DFT results

## ZrRuSn (P-62m, no. 189)
r2SCAN results
energy above hull: 42 meV/atom
cohesive energy: 5.68 eV/atom
states at Fermi level: 0.36 per eV per atom
unenhanced Sommerfeld coefficient: 2.52 mJ/(mol K²)
density: 9.19 g/cm³
formation energy with spin-orbit coupling: -0.594 eV/atom

## Bi8S3 (R-3m)
r²SCAN+rVV10 results
energy above hull: 37 meV/atom
cohesive energy: 2.86 eV/atom
states at Fermi level: 0.06 per eV per atom
unenhanced Sommerfeld coefficient: 1.5 mJ/(mol K²)
density: 8.67 g/cm³
formation energy with spin-orbit coupling: -0.132 eV/atom

## BaPdCuGe$_{2}$ (I-4m2, no. 119)
r2SCAN results
energy above hull: 51 meV/atom
cohesive energy: 4.06 eV/atom
states at Fermi level: 0.56 per eV per atom
unenhanced Sommerfeld coefficient: 6.65 mJ/(mol K²)
density: 7.06 g/cm³

## Hf$_{2}$Te (C2/m, no. 12)
r2SCAN results
energy above hull: 18 meV/atom
cohesive energy: 5.56 eV/atom
states at Fermi level: 0.59 per eV per atom
unenhanced Sommerfeld coefficient: 4.20 mJ/(mol K²)
density: 11.15 g/cm³
formation energy with spin-orbit coupling: -0.559 eV/atom

## Hf$_{3}$ZrC (Pm-3m, no. 221)
r2SCAN results
lowest optical phonon at the zone centre (negative if imaginary): 72.53 cm⁻¹
mean linear thermal expansion coefficient at 300 K: 5.409 10⁻⁶/K
mean Grüneisen parameter at 300 K: 1.135
heat capacity at constant pressure at 300 K: 117.75 J/(mol K)
entropy at 298.15 K: 180.30 J/(mol K)

## MgCd3O4 (Cmmm)
r2SCAN results
isochoric heat capacity (50 K): 33.6 J/(mol K)
isochoric heat capacity (100 K): 87.2 J/(mol K)
isochoric heat capacity (200 K): 148.8 J/(mol K)
isochoric heat capacity (298 K): 172.8 J/(mol K)
isochoric heat capacity (600 K): 192.0 J/(mol K)
isochoric heat capacity (1000 K): 196.8 J/(mol K)

## BaGaSi (P-6m2)
r2SCAN results
energy above hull: 0.0 meV/atom
cohesive energy: 3.74 eV/atom
states at Fermi level: 0.40 per eV per atom
unenhanced Sommerfeld coefficient: 2.82 mJ/(mol K²)
density: 4.87 g/cm³

## Ag$_{4}$Au$_{4}$In (I4/mmm, no. 139)
r2SCAN results
isochoric heat capacity (50 K): 133.2 J/(mol K)
isochoric heat capacity (100 K): 192.6 J/(mol K)
isochoric heat capacity (200 K): 216.0 J/(mol K)
isochoric heat capacity (298 K): 220.5 J/(mol K)
isochoric heat capacity (600 K): 223.2 J/(mol K)
isochoric heat capacity (1000 K): 224.1 J/(mol K)

## Au$_{6}$GaSn (R-3, no. 148)
r2SCAN results
energy above hull: 70 meV/atom
cohesive energy: 3.35 eV/atom
states at Fermi level: 0.22 per eV per atom
unenhanced Sommerfeld coefficient: 4.08 mJ/(mol K²)
density: 15.23 g/cm³
formation energy with spin-orbit coupling: -0.020 eV/atom

## V$_{3}$C$_{2}$ (P2$_{1}$/m, no. 11)
r2SCAN results
energy above hull: 89 meV/atom
cohesive energy: 6.38 eV/atom
states at Fermi level: 0.66 per eV per atom
unenhanced Sommerfeld coefficient: 7.70 mJ/(mol K²)
density: 5.75 g/cm³

## Cs$_{8}$Ag$_{2}$HgO (P-1, no. 2)
r2SCAN results
energy above hull: 75 meV/atom
cohesive energy: 1.48 eV/atom
states at Fermi level: 0.27 per eV per atom
unenhanced Sommerfeld coefficient: 7.7 mJ/(mol K²)
density: 3.62 g/cm³
formation energy with spin-orbit coupling: -0.278 eV/atom

## Ca$_{3}$Pd$_{3}$Ga$_{8}$ (Immm, no. 71)
r2SCAN results
energy above hull: 16 meV/atom
cohesive energy: 3.60 eV/atom
states at Fermi level: 0.28 per eV per atom
unenhanced Sommerfeld coefficient: 9.4 mJ/(mol K²)
density: 6.36 g/cm³